DFT results

Task: estimate the PBEsol+DMFT at 300 K result for Ba2CoGe2O7 (space group P-421m) (double counting: following, bands: pbesol, kelvin: 300).
Answer: relative DMFT spectral weight of the magnetic ions at the poorer gap edge (taken as 0 for no gap or a gap set by a wide band) 1 %

Task: estimate the PBEsol+DMFT at 600 K with a fixed double counting result for FeNb2 (space group Imma) (double counting: fixed, bands: pbesol, kelvin: 600).
Answer: relative DMFT spectral weight of the magnetic ions at the poorer gap edge (taken as 0 for no gap or a gap set by a wide band) 0.00 %